Simulation summary

RbKNb2O6 (space group Amm2, orthorhombic), (2,2) superlattice by SevenNet-l3i5 (machine-learned potential) => E_f -2.41 eV/atom
Mn5Co6Al (space group Cmmm, orthorhombic) by PBEsol+DMFT at 600 K with a fixed double counting, paramagnetic => gap in the paramagnetic DMFT spectral function 0.0 eV, maximum instantaneous local moment along a single axis (DMFT) 3.46 μB, maximum persistent local magnetic moment along one axis in the paramagnetic state (DMFT) 3.23 μB
Zr2CuGa3 (space group Cm, monoclinic) by r2SCAN+rVV10 => Wulff shape elongation 1.01, degree of flatness of the equilibrium particle shape 1.04, surface energy weighted by Wulff facet area fractions 1.91 J m-2, ΔE_f (5 nm particle) -0.364 eV/atom, Wadell sphericity of the Wulff polyhedron 0.96
C26H18N4Ni (space group Cmc21) by rVV10 => effective mass of electrons 2.35 mₑ
Mo2Ru5SiB2 (space group P4/mbm) by r2SCAN => ε′(633 nm) 6.8, imaginary part of the dielectric function at 633 nm 32
Cs2KCr2Cl7 (space group I4/mmm, tetragonal) by r2SCAN+U+rVV10 => E_f -1.84 eV/atom
BaSn3S4 (space group Pm) by PBEsol, with the gap widened to HSE06's => ion-clamped dielectric constant (E_g increased to the HSE06 value) 9.5, static relative permittivity ε_r with the bandgap opened to match HSE06 25.6
AuSn4(110) [Ccce] on TlI(001) [Cmcm] by r2SCAN+rVV10 (remark: this method failed a lab check: work of separation) => work of separation (WoS) 0.454 J m-2
W3V (space group P4/mmm) by PBEsol (remark: without LO-TO splitting) => highest optical phonon frequency at Γ 294 cm^-1
BeGeAsP (space group Cc, monoclinic) by r2SCAN => largest longitudinal piezoelectric stress constant 0.21 C/m², effective d_33 along the optimum direction 1.3 pC/N, maximum shear piezoelectric coefficient d 1.9 pC/N, absolute value of the hydrostatic piezoelectric charge coefficient 0.6 pC/N, largest longitudinal open-circuit electric field per unit uniaxial stress 12.4 mV m/N, maximum thickness-mode electromechanical coupling coefficient k_t² 0.2 %
GaAlAsBi (space group P3m1, trigonal) by PET-OMAD-S (machine-learned potential) (remark: metallic, and in good metals electrons carry most of the heat; the lattice part leaves out scattering by electrons, so may be too high) => lowest zone-center optical phonon frequency (negative if imaginary) 26.38 cm^-1, κ_l,avg (300 K) 3.116 W/m-K, κ_L perpendicular to c at 300 K 3.761 W/m-K, c-axis lattice thermal conductivity at 300 K 1.825 W/m-K, orientation-averaged phonon thermal conductivity at 300 K for isotopically pure material 3.126 W/m-K
TaWO5 (space group C2/c, monoclinic) by r2SCAN+U => volumetric mass density 8.67 g/cc, formation energy with respect to competing phases 29 meV/atom
VFeCu (space group Cmcm, orthorhombic) by r2SCAN => principal component of the electric field gradient at the copper site 0.16 ×10²¹ V/m², quadrupole asymmetry parameter for copper 0.95, Cu quadrupolar coupling constant C_Q (absolute value) 0.871 MHz, Cu NQR frequency ν_NQR (highest line) 0.497 MHz
ZnAl2SnO6 (space group R3, rhombohedral) by PBEsol => lowest zone-center optical phonon frequency (negative if imaginary) 136.1 cm^-1, ε_∞ (isotropic average) 4.074, mean long-wavelength refractive index 2.018, birefringence Δn (n_e − n_o) -0.056
CuAlTeSe (space group Cc, monoclinic), mobile electrons by HSE06+SOC => thermopower S with 1e+18 carriers/cm³ at 900 K -454 μV K⁻¹, thermopower S with 1e+19 carriers/cm³ at 900 K -274 μV K⁻¹, thermopower S with 1e+20 carriers/cm³ at 900 K -179 μV K⁻¹
Ti3Si5Ge (space group C2) by r2SCAN-L => DOS within ~0.2 eV of E_F 0.422 states/eV per atom
Rb3Ag2PuCl9 (space group C2/m) by r2SCAN+U => volume per atom 29.7 A^3/atom
(010)-oriented K2PbSeTe surface (space group P21/m, monoclinic), t_film = 9.0 Å by r2SCAN => γ_surf 0.16 J m-2
Rb2AgRhBr6 (space group P-3m1, trigonal) by HSE06 => calculated bandgap 2.20 eV
YTaAs (space group I4/mmm, tetragonal) by PBEsol (remark: without LO-TO splitting) => highest optical phonon frequency at Γ 224 cm^-1
Fe4Ti2SiGe (space group P4/mmm), 3 + 3 superlattice by HSE06 => calculated bandgap 1.89 eV
Mn6Co5Ga (space group Cmmm) by r2SCAN => bulk modulus K 151 GPa
(100)-oriented MgHg4SeTe4 surface (space group Imm2, orthorhombic), t_film = 6.8 Å by PBEsol => E_vac − E_CBM 4.10 eV
BaCu2O2(100) [I41/amd]/SrCu2O2(100) [I41/amd] stack by r2SCAN+rVV10 with HSE06 band edges => valence band lineup (film measured from the substrate) 0.0803 eV, conduction band lineup (film measured from the substrate) -0.429 eV